Simulation summary

With PET-OMat-S (machine-learned potential), we obtain for orthorhombic Au₃Li₄ (Immm, no. 71) (remark: without LO-TO splitting) an ω_max(Γ) of 413 cm-1.